AsBr2IZn3 (Pm, No. 6); r2SCAN+rVV10; electron DOS mass mde 0.23 mₑ; 300 K effective density of conduction-band states NC 2.9e+18 cm^-3; spacing of the two lowest CBs 0.63 eV; valence-band hole effective mass 0.42 mₑ; hole DOS mass mdh 0.84 mₑ; effective density of states at the valence band edge at 300 K 1.9e+19 cm^-3
Na(BF4)2 (C2/m); r2SCAN+rVV10; electron DOS mass mde 20 mₑ; 300 K effective density of conduction-band states NC 2.2e+21 cm^-3; valence-band hole effective mass 7.6 mₑ; hole DOS mass mdh 12 mₑ; effective density of states at the valence band edge at 300 K 1.1e+21 cm^-3; valence-band separation Ev1 − Ev2 within the VBM spin channel 0.14 eV
FrRuS2 (Immm, No. 71); r2SCAN+rVV10; electron DOS mass mde 4.9 mₑ; 300 K effective density of conduction-band states NC 2.7e+20 cm^-3; energy of the next same-spin conduction band above the lowest conduction band 0.03 eV; valence-band hole effective mass 2.4 mₑ; hole DOS mass mdh 3.1 mₑ; effective density of states at the valence band edge at 300 K 1.4e+20 cm^-3
AgK2NaSe2 (Ibam, No. 72); r2SCAN+rVV10; electron DOS mass mde 0.24 mₑ; 300 K effective density of conduction-band states NC 2.9e+18 cm^-3; spacing of the two lowest CBs 1.69 eV; valence-band hole effective mass 1.5 mₑ; hole DOS mass mdh 2.9 mₑ; effective density of states at the valence band edge at 300 K 1.2e+20 cm^-3
Li3Ni4SbO8 (C2/m); r2SCAN+U; electron DOS mass mde 0.31 mₑ; 300 K effective density of conduction-band states NC 4.3e+18 cm^-3; energy of the next same-spin conduction band above the lowest conduction band 0.89 eV; E_CBM(opposite spin) − E_CBM 0.08 eV; valence-band hole effective mass 1.8 mₑ; hole DOS mass mdh 1.4 mₑ
Cu2Zn(SO3)2·2H2O (P21/c); r²SCAN; electron DOS mass mde 2.1 mₑ; 300 K effective density of conduction-band states NC 7.7e+19 cm^-3; spacing of the two lowest CBs 0.00 eV; valence-band hole effective mass 14 mₑ; hole DOS mass mdh 19 mₑ; effective density of states at the valence band edge at 300 K 2e+21 cm^-3
NpI2Br2 (P2/m); r2SCAN+rVV10; electron DOS mass mde 16 mₑ; 300 K effective density of conduction-band states NC 1.7e+21 cm^-3; energy of the next same-spin conduction band above the lowest conduction band 0.00 eV; valence-band hole effective mass 1.7 mₑ; hole DOS mass mdh 4.3 mₑ; effective density of states at the valence band edge at 300 K 2.2e+20 cm^-3
C12H16CdK2N12O16 (C2/m, No. 12); r2SCAN+rVV10; electron DOS mass mde 4.9 mₑ; 300 K effective density of conduction-band states NC 2.7e+20 cm^-3; spacing of the two lowest CBs 0.02 eV; valence-band hole effective mass 19 mₑ; hole DOS mass mdh 15 mₑ; effective density of states at the valence band edge at 300 K 1.5e+21 cm^-3
Cr2MgO8Sr (P-3m1, No. 164); r²SCAN; electron DOS mass mde 15 mₑ; 300 K effective density of conduction-band states NC 1.4e+21 cm^-3; spacing of the two lowest CBs 0.00 eV; valence-band hole effective mass 2.3 mₑ; hole DOS mass mdh 4.0 mₑ; effective density of states at the valence band edge at 300 K 2e+20 cm^-3
Li4Pt3O8 (R-3m); r²SCAN; electron DOS mass mde 3.0 mₑ; 300 K effective density of conduction-band states NC 1.3e+20 cm^-3; spacing of the two lowest CBs 0.08 eV; valence-band hole effective mass 5.6 mₑ; hole DOS mass mdh 15 mₑ; effective density of states at the valence band edge at 300 K 1.4e+21 cm^-3
C4H12N18O4Zn (P2_1/c, No. 14); r2SCAN+rVV10; electron DOS mass mde 9.1 mₑ; 300 K effective density of conduction-band states NC 6.8e+20 cm^-3; spacing of the two lowest CBs 0.00 eV; valence-band hole effective mass 8.0 mₑ; hole DOS mass mdh 9.7 mₑ; effective density of states at the valence band edge at 300 K 7.6e+20 cm^-3
FeNiSb2Zr2 (R3m, No. 160); r²SCAN; electron DOS mass mde 3.5 mₑ; 300 K effective density of conduction-band states NC 1.7e+20 cm^-3; spacing of the two lowest CBs 0.57 eV; valence-band hole effective mass 1.2 mₑ; hole DOS mass mdh 2.5 mₑ; effective density of states at the valence band edge at 300 K 1e+20 cm^-3
AsBiCa2Rb2 (P4mm, No. 99); r2SCAN+rVV10; electron DOS mass mde 0.22 mₑ; 300 K effective density of conduction-band states NC 2.6e+18 cm^-3; spacing of the two lowest CBs 0.91 eV; valence-band hole effective mass 2.5 mₑ; hole DOS mass mdh 12 mₑ; effective density of states at the valence band edge at 300 K 1.1e+21 cm^-3
AlO4P (P-1, No. 2); r²SCAN; electron DOS mass mde 0.67 mₑ; 300 K effective density of conduction-band states NC 1.4e+19 cm^-3; spacing of the two lowest CBs 0.89 eV; valence-band hole effective mass 13 mₑ; hole DOS mass mdh 9.7 mₑ; effective density of states at the valence band edge at 300 K 7.6e+20 cm^-3
Ce3Cs4PuSe8 (R-3m, No. 166); r2SCAN+rVV10; electron DOS mass mde 7.7 mₑ; 300 K effective density of conduction-band states NC 5.4e+20 cm^-3; energy of the next same-spin conduction band above the lowest conduction band 0.02 eV; E_CBM(opposite spin) − E_CBM 0.59 eV; hole DOS mass mdh 18 mₑ; effective density of states at the valence band edge at 300 K 1.9e+21 cm^-3
BaCuPuTe3 (Cmcm, No. 63); r2SCAN+rVV10; electron DOS mass mde 6.7 mₑ; 300 K effective density of conduction-band states NC 4.4e+20 cm^-3; energy of the next same-spin conduction band above the lowest conduction band 0.00 eV; valence-band hole effective mass 0.77 mₑ; hole DOS mass mdh 1.4 mₑ; effective density of states at the valence band edge at 300 K 4e+19 cm^-3